DFT results

PET-OMAD-S (machine-learned potential) gives VTaHfC2 (space group R3m) a cell volume (hexagonal axes, Z = 3) of 183.8 Å³. DFT (r2SCAN) gives Co3Fe3SiP2 (space group P-62m) a cell volume of 99.81 Å³, a number of atoms in the cell of 9 and a volume per atom of 11.09 Å³. DFT (LDA) gives TiVGe2 (space group P4/mmm) a unit cell volume of 61.97 Å³ and a number of atoms in the cell of 4. DFT (r2SCAN) predicts that Cu3PS4 (space group I-42m) has a unit-cell volume of 274.6 Å³, a number of atoms in the cell of 16 and a volume per atom of 17.16 Å³. PET-OMat-S+D3(BJ) (machine-learned potential) predicts that PtHfSe4 (space group P2/m) has a unit cell volume of 136.0 Å³, a number of atoms in the cell of 6 and a volume per atom of 22.67 Å³. rigid-ion Morse (force field) predicts that SnO2 (space group C2) has a unit-cell volume (24 atoms) of 766.7 Å³. DFT (r2SCAN) gives NaSbO2 (space group Ccc2) a cell volume V (Z = 8) of 569.3 Å³. SCAN gives rock-salt RbCl a unit cell volume (8 atoms) of 283.5 Å³ and a volume per atom of 35.43 Å³. PET-MAD-S 1.6 (machine-learned potential) gives Cu2SiS2Se (space group Imm2) a unit cell volume of 222.4 Å³, a number of atoms in the cell of 12 and a volume per atom of 18.54 Å³. MACE-MPA-0 (machine-learned potential) gives TiHfCo4Si4 (space group Cmmm) a volume of the conventional unit cell of 265.5 Å³, a number of atoms in the cell of 20 and a volume per atom of 13.27 Å³. r2SCAN+U+rVV10 predicts that TiCsI2Cl (space group Cmcm) has a unit-cell volume (Z = 4) of 723.8 Å³. HSE06+D3 predicts that CeOBr2 (space group P6_3/mmc) has a unit cell volume of 178.3 Å³ and a number of atoms in the cell of 8.